According to HSE06, neutral gallium on the aluminum site (Ga$_\text{Al}$) in orthorhombic Ga$_{2}$AlN$_{3}$ [No. 20] (48-atom supercell, referenced to the pure elements) (remark: doubtful: it includes the strain energy of another functional's geometry) has an energy of formation of 1.88 eV.